α-PbO2-type germania, -2% biaxial strain in the (010) plane; SevenNet-0 (machine-learned potential); energy relative to the unstrained structure 9.635 meV per atom; ⟨σ_∥⟩ (tension positive) -8.255 GPa
epsilon-iron monosilicide (space group P213), -4.5% biaxial strain in the (110) plane, other dimensions held; DFT (PBEsol); energy relative to the unstrained structure 91.72 meV per atom; ⟨σ_∥⟩ (tension positive) -34.04 GPa
wurtzite cadmium sulphide, +1% biaxial strain in the (11-20) plane; Stillinger-Weber (force field); energy relative to the unstrained structure 2.047 meV per atom; ⟨σ_∥⟩ (tension positive) 1.329 GPa
orthorhombic ordered IrRh2Al1.5Ga1.5 (space group Pmmm), +1.6% uniaxial strain along [100]; r2SCAN meta-GGA; energy relative to the unstrained structure 1.859 meV per atom; axial stress under uniaxial loading (tensile positive) 2.269 GPa
monoclinic ordered Sn0.5Ge0.5Se0.75Te0.25 (space group Pm), +4.5% uniaxial strain along [010], other dimensions held; r2SCAN+rVV10; energy relative to the unstrained structure 11.68 meV per atom; axial stress under uniaxial loading (tensile positive) 2.934 GPa
monoclinic ordered Cu2Zn0.5Hg0.5SnSe3Te (space group Cm), +1.5% uniaxial strain along [010]; DFT (PBEsol); energy relative to the unstrained structure 0.934 meV per atom; axial stress under uniaxial loading (tensile positive) 0.819 GPa
tetragonal ordered MgSe0.5Te0.5 (space group I-42d), +1.5% biaxial strain in the (100) plane; DFT (PBEsol); energy relative to the unstrained structure 1.418 meV per atom; ⟨σ_∥⟩ (tension positive) 0.511 GPa
In3Ga4P3Sb4 (space group R3m), +2.25% uniaxial strain along [0001]; DFT (PBEsol); energy relative to the unstrained structure 3.994 meV per atom; axial stress under uniaxial loading (tensile positive) 2.022 GPa
monoclinic H2CdO2 (space group Cm), +2% biaxial strain in the (001) plane; SevenNet-l3i5 (machine-learned potential); energy relative to the unstrained structure 1.644 meV per atom; ⟨σ_∥⟩ (tension positive) 1.217 GPa
orthorhombic ordered Ga0.75Al0.25P0.25As0.75 (space group Pmm2), +0.5% biaxial strain in the (001) plane; r2SCAN meta-GGA; energy relative to the unstrained structure 0.443 meV per atom; ⟨σ_∥⟩ (tension positive) 0.636 GPa
hexagonal aluminum diboride (AlB2) (space group P6/mmm), +1% uniaxial strain along [0001], other dimensions held; MACE-MPA-0 (machine-learned potential); energy relative to the unstrained structure 0.895 meV per atom; axial stress under uniaxial loading (tensile positive) 3.373 GPa
hexagonal ordered RbAgSe0.5Te0.5 (space group P-6m2), -3% biaxial strain in the (10-10) plane; DFT (PBEsol); energy relative to the unstrained structure 9.142 meV per atom; ⟨σ_∥⟩ (tension positive) -1.646 GPa